DFT results

LiHgSeI [R3m] | SCAN0 | calculated band gap: 1.6 eV
beta-vanadium(V) oxide, Va$_{O}$ defect, defect on 2e at 0.68, 0.25, 0.0, at the chemical potentials of the phases the host would decompose to | r2SCAN+rVV10 with HSE06 band edges (remark: further charges may be stable) | defect formation energy at mid-gap: 0.10 eV
Ta$_4$AlGe [P4/mcc] | r²SCAN | NN Al–Al separation: 2.58 angstrom | NN Ge–Ge separation: 2.58 angstrom | minimum Ta–Ge interatomic distance: 2.67 angstrom
AgHg$_2$GaS$_4$ [I$\bar{4}$2m] | r²SCAN | cell volume per atom: 24 Å³ per atom
Sr$_2$Ga$_5$Ge [Cmcm] | r²SCAN | V$_{zz}$(Ge): -8.70 ×10²¹ V/m² | Ge-site field-gradient asymmetry parameter: 0.10 | magnitude of e²qQ/h at the Ge site: 41.3 MHz | max. NQR freq. (Ge): 6.87 MHz
Mo$_3$Co$_3$Cu [R3m] | SevenNet-0 (machine-learned potential) | lowest zone-centre optic mode frequency (negative when imaginary): 34.77 cm⁻¹
Mo(110)/ML SnSe | r2SCAN+rVV10 (remark: the sheet didn't stay whole) | unrelaxed work of separation W$_{sep}$: 3.47 J m⁻² | work function Φ of the contact: 4.69 eV | change in E$_{vac}$ after adding the 2D layer: -0.213 eV
CaPdAs [I4$_1$md] | r²SCAN | average Ca Bader charge: 1.46 e | average Pd Bader charge: -0.67 e | average As Bader charge: -0.79 e
MgZn$_3$Sb$_4$ [P2$_1$] | r²SCAN | calculated band gap: 0.5 eV
largely disordered Cr3Y on amorphous HfO2 with 2 O/nm² between them | r2SCAN with HSE06 band edges (remark: a learned potential made the glass; doubtful) | p-type barrier height: 4.548 eV
BaNbS$_3$ [Pm$\bar{3}$m], +1.5% biaxial strain parallel to (001) | r²SCAN | volumetric mass density: 4.581 g cm⁻³ | avg. NN distance r$_{NN}$: 2.647 angstrom | shortest S nearest-neighbour distance: 2.414 angstrom | longest S bond length in the first coordination shell: 2.475 angstrom | ε$_⊥$ (normal to the (001) plane): -1.013 %
PdAuIn$_2$ [Fm$\bar{3}$m] | OFR2 | ΔH$_f$: -0.3 eV per atom